Calculated properties

PdPtSn2S8 (P-1), +3.6% biaxial strain in the (100) plane by r²SCAN0 => theoretical electronic band gap 1.59 eV
Ca2Ru3B5 (C2) by r2SCAN => Ca 3d PDOS at E_F (states/eV/Ca atom) 0.20, Ru 4d PDOS at E_F (states/eV/Ru atom) 0.35, B 2p PDOS at E_F (states/eV/B atom) 0.13
ordered Mo0.5W0.5Si2 (Cmmm), lattice fixed to that of MoWGe4 by r2SCAN (remark: without LO-TO splitting) => ω_max(Γ) 368 1/cm
LiOsBi2O6 (R3) by TASK => magnetic moment 0.30 μ_B/atom
K2CoF6 (Fm-3m) by r²SCAN+U => average Bader volume per K atom 18.3 Å³, average Bader volume per Co atom 6.0 Å³, average Bader volume per F atom 14.5 Å³
Zr6C2O3N (C2/m) by r2SCAN => density of states at the Fermi level 0.31 per eV per atom
AuGa4Te7 (Pmn21) by r²SCAN+rVV10 => energy above the convex hull 93 meV/atom, E_coh 3.03 eV/atom, volumetric mass density 5.66 g/cm3, ΔE_f with SOC -0.231 eV/atom
tungsten trioxide (WO3) (P4/nmm) by r2SCAN => ratio of bulk to shear moduli (K/G) 1.69, speed of longitudinal sound waves 6.55 km s⁻¹, v_t 3.76 km s⁻¹, v_m 4.18 km s⁻¹, θ_D 517 K, glass limit of κ_lat 1.4 W/m-K [lab value: WO3 (phase not stated): Debye temperature = 380 K (1 to 55 K, calorimetric, heat capacity)]
CuIn5S8 (F-43m) by r2SCAN => high-frequency dielectric constant 7.49, ionic contribution to the dielectric constant 5.73, optical refractive index 2.74, double refraction 0.000, reflectance in the transparent region below the gap 0.216, α_e 50.4 Å³ per formula unit
VMo5Cr4 (P4/mmm) by r2SCAN => V 3d orbital occupancy per atom 3.9, occupied V 3d band center relative to the Fermi level -1.82 eV, Mo 4d orbital occupancy per atom 5.2, occupied Mo 4d band center relative to the Fermi level -2.79 eV, Cr 3d orbital occupancy per atom 5.1, occupied Cr 3d band center relative to the Fermi level -2.22 eV
SrAu2ZnGe (Imm2) by r2SCAN => zz component of the Sr electric-field-gradient tensor in its principal axis system -2.16 ×10²¹ V/m², EFG asymmetry parameter η at the Sr site 0.28, unsigned quadrupole coupling constant (QCC) of Sr 15.9 MHz, highest nuclear quadrupole resonance frequency of strontium 2.64 MHz, zz component of the Zn electric-field-gradient tensor in its principal axis system 1.34 ×10²¹ V/m², EFG asymmetry parameter η at the Zn site 0.50
LaPt6B2 (R-3m) by r2SCAN => volumetric mass density 15.57 g/cm3, energy relative to the most stable decomposition products 28 meV/atom, E_coh 6.33 eV/atom, electronic density of states at the Fermi level N(E_F) 0.34 per eV per atom
NaTlSe (Pnma) by r²SCAN+rVV10 => cell volume per atom 27.8 Å^3/atom
ordered ZnGe0.5Si0.5As2 (I-42m), holes by r²SCAN + SOC (remark: The undoped crystal's own electrons and holes change the coefficient by 10 μV/K or more up to 10¹⁹ per cm³ at 300 K, up to 10²⁰ at 600 K and up to 10²⁰ at 900 K, and the second set's often at heavier doping and lower temperature too. Those values, of which some even have their sign reversed, hang on the overlap, and on giving electrons and holes the same relaxation time. r2SCAN can close a real gap. HSE06 gives these bands a gap of 0.35 eV) => Seebeck coefficient (1e+18 cm⁻³ doping, 600 K) -33 μV K⁻¹, Seebeck coefficient (1e+19 cm⁻³ doping, 600 K) 17 μV K⁻¹, Seebeck coefficient (1e+20 cm⁻³ doping, 600 K) 160 μV K⁻¹, Seebeck coefficient (1e+21 cm⁻³ doping, 600 K) 77 μV K⁻¹
Hf2Si deposited on Si(111) by r2SCAN => specific interfacial energy 1.02 J/m2
Cs2PtHg (P-3m1) by r2SCAN => dip position in the reflection spectrum 500 nm, reflectivity at the dip 24 %